r²SCAN predicts that villiaumite (sodium fluoride) has a cell volume V (8 atoms) of 95.92 Å³ and a volume per atom of 11.99 Å³. GGA-PBEsol gives zinc silicon nitride [No. 156] a cell volume V of 41.80 Å³, a number of atoms in the cell of 4 and a volume per atom of 10.45 Å³. PET-OMAD-S (machine-learned potential) gives GaAl<sub>3</sub>P<sub>3</sub>As [No. 6] a cell volume V of 167.8 Å³ and a number of formula units Z of 1. GGA-PBEsol predicts that calcium telluride [No. 194] has a cell volume V of 154.4 Å³ and a number of atoms in the cell of 4.